DFT results

formula; space group; method; remark; result
Fe2ZrCP; Cmcm; r²SCAN; -; total magnetic moment per formula unit 0.00 μB
ThPO; C2/m; r²SCAN+rVV10; -; magnetic moment per formula unit 0.00 μB
Sn4Ni4Ru3FeMn4; P-43m; r²SCAN; another spin order may be lower; net magnetic moment 20.17 μB per formula unit
Y(OH)Se·2H2O; Amm2; r²SCAN+rVV10; -; magnetic moment 0.00 μB/formula unit
Ca2MnCl6; R-3; LDA; another spin order may be lower; total moment μ_tot 5.00 μB per formula unit
pyrochlore Nb2Hg2O7; -; r²SCAN+rVV10; -; magnetic moment 0.00 μB per formula unit
V2NF; P21/c; r²SCAN; -; net magnetic moment 0.00 μB/formula unit
Y2Cr5Ga9; I4/mmm; PBE; another spin order may be lower; magnetic moment per formula unit 9.73 μB
RbAg2As; I41/amd; r²SCAN; -; total spin moment 0.00 μB/formula unit
Cu3BaSbO5; P2/m; r²SCAN; -; total magnetic moment 0.00 μB/formula unit
Bi4PtPd15; P4/mmm; r²SCAN; -; net magnetic moment per f.u. 0.00 μB
Pt2RhGe; Fmmm; r²SCAN; -; net magnetic moment 0.00 μB/formula unit